First-principles data

Crystal  Symmetry  System  Theory  Remark  Result
NbN(10-10) (P-6m2)/LiTaO3(11-20) (R3c)  -  -  r2SCAN+rVV10  -  shortest nearest-neighbour distance across the interface 2.02 Å; interface dipole potential 0.21 eV
monoclinic Cu2HfSeS2  C2/m  holes  r2SCAN + spin-orbit coupling  The undoped crystal's own electrons and holes change the coefficient by 10 μV/K or more up to 10¹⁹ per cm³ at 900 K, and the second set's often at heavier doping and lower temperature too. Those values hang on the gap, and on giving electrons and holes the same relaxation time. r2SCAN usually makes a gap too narrow  Seebeck coefficient (1e+18 cm⁻³ doping, 900 K) 229 uV/K; Seebeck coefficient (1e+19 cm⁻³ doping, 900 K) 525 uV/K; Seebeck coefficient (1e+20 cm⁻³ doping, 900 K) 345 uV/K; Seebeck coefficient (1e+21 cm⁻³ doping, 900 K) 175 uV/K
DyFe2PaO8  I-4m2  -  hybrid DFT (HSE06)  4f moments left out  largest unsigned sphere-projected magnetic moment among iron sites 3.81 μB; largest unsigned sphere-projected magnetic moment among oxygen sites 0.14 μB
orthorhombic Cu2AgZn  Cmcm  -  DFT (r2SCAN)  -  plasma frequency ωp 8.01 eV; root mean square (RMS) electron velocity on the Fermi surface 11.3 ×10⁵ m/s; bulk resistivity × electron mean free path 9.06 ×10⁻¹⁶ Ω m²; min. plasma freq. 7.20 eV; Drude plasma energy (maximum over directions) 9.14 eV; ρ × λ (best axis) 7.13 ×10⁻¹⁶ Ω m²
orthorhombic ScNi5Si2  Immm  -  DFT (r2SCAN)  -  Sc 3d electron count per atom (filled states) 1.9; centre of gravity of the occupied Sc 3d states with respect to the Fermi energy -2.44 eV; Ni 3d electron count per atom (filled states) 8.9; centre of gravity of the occupied Ni 3d states with respect to the Fermi energy -2.35 eV; Si 3p electron count per atom (filled states) 3.1; centre of gravity of the occupied Si 3p states with respect to the Fermi energy -4.47 eV
tetragonal ordered Cd0.2Zn0.8Se  I-4m2  iron dopant on a zinc site (Fe_Zn), 4e site at (0, 0, 0.39), most favorable growth conditions for the defect  r2SCAN with HSE06 band edges  -  E_form (EF at midgap) 0.29 eV
α-diboron trioxide  -  T/K = 600  DFT (r2SCAN)  -  median mean free path of heat carriers 3.3 nm; median group velocity vg of the heat carriers 3.6 km/s; κ-weighted median phonon relaxation time 1.1 ps
monoclinic SnV4O12  C2  -  DFT (r2SCAN)  -  density 3.41 g cm⁻³; signed distance to the hull of all other phases (positive above) 38 meV/atom; crystal binding energy relative to isolated atoms 5.63 eV atom⁻¹
tetragonal Hf2Ir2Sn  P4/mbm  -  DFT (r2SCAN)  -  Sn 5p electron count per atom (filled states) 2.8; centre of gravity of the occupied Sn 5p states with respect to the Fermi energy -3.59 eV
monoclinic ZnSb2F8  C2/m  electrons in the conduction band  r2SCAN + spin-orbit coupling  -  maximum power factor divided by relaxation time at 300 K with a Seebeck coefficient magnitude of at least 100 μV/K 16 ×10¹⁰ W/(m K² s)
CuAu-ordered copper indium disulfide  -  -  r2SCAN + spin-orbit coupling  The undoped crystal's own electrons and holes change the coefficient by 10 μV/K or more up to 10¹⁹ per cm³ at 600 K and up to 10²⁰ at 900 K, and the second set's often at heavier doping and lower temperature too. Those values, of which some even have their sign reversed, hang on the gap, and on giving electrons and holes the same relaxation time. r2SCAN usually makes a gap too narrow. HSE06 gives these bands a gap of 1.12 eV  intrinsic Seebeck coefficient at 300 K with DOS scattering -461 uV/K; intrinsic Seebeck coefficient at 600 K with DOS scattering -210 uV/K; intrinsic Seebeck coefficient at 900 K with DOS scattering -136 uV/K
tetragonal TiAg2Al  P4/mmm  -  DFT (LDA)  doubtful: it includes the strain energy of another functional's geometry  ΔHf -0.1 eV atom⁻¹
monoclinic Ba2SnSbP  P21/m  electrons in the conduction band  HSE06 + spin-orbit coupling  -  Seebeck coefficient (1e+18 cm⁻³ doping, 300 K) -324 uV/K; Seebeck coefficient (1e+19 cm⁻³ doping, 300 K) -153 uV/K; Seebeck coefficient (1e+20 cm⁻³ doping, 300 K) -46 uV/K
monoclinic Cu2HgI2Cl2  P2  -  r2SCAN + spin-orbit coupling  -  valence-band spin-orbit splitting ΔSO 0.12 eV; spin splitting ΔEVB 56 meV; valence-band spin-splitting constant 0.51 eV Å; spin-orbit-induced spin splitting in the conduction band 12 meV; linear spin-splitting coefficient of the conduction band 0.41 eV Å
hexagonal Zr3GeN2  P63/mmc  -  DFT (r2SCAN)  -  net magnetic moment μ 0.0 μ_B/atom
monoclinic LiCaNpN3  P21/m  -  DFT (r2SCAN)  -  volume 14 Å³ per atom